Simulation summary

| crystal | method | remark | vibrational contribution to the entropy at 300 K [k_B per atom] | ZPE [meV per atom] |
|---|---|---|---|---|
| amorphous Al63Si32Ti5 oxide | r2SCAN+rVV10 | a learned potential made the glass | 1.65 | 95.0 |
| a-Zn0.42Ge0.3W0.2In0.08Ox | r2SCAN+rVV10 | a learned potential made the glass | 2.59 | 70.0 |
| a-As–Se–S (33 at.% As, 43 at.% Se and 24 at.% S) | r2SCAN+rVV10 | a learned potential made the glass | 4.74 | 30.2 |